crystal, space group, case, method, result
Cu4SSeTe2, P3m1, +3% (10-10) biaxial strain, GGA-PBEsol, wavenumber of the lowest-lying optical phonon at the Brillouin zone centre (negative if imaginary) 35.76 cm⁻¹
Ti4GaGe, P-6m2, -, r²SCAN, wavenumber of the lowest-lying optical phonon at the Brillouin zone centre (negative if imaginary) 121.4 cm⁻¹
ZnBiInS4, Imma, -, r²SCAN, wavenumber of the lowest-lying optical phonon at the Brillouin zone centre (negative if imaginary) 31.29 cm⁻¹; average κL at 300 K 2.696 W/m-K; average κL at 300 K (isotopically pure) 2.700 W/m-K
CaB2SiO6, R-3, -, GGA-PBEsol, wavenumber of the lowest-lying optical phonon at the Brillouin zone centre (negative if imaginary) 189.8 cm⁻¹; direction-averaged optical dielectric constant 3.186; direction-averaged n(0) 1.785; linear birefringence (e-ray index minus o-ray index) -0.101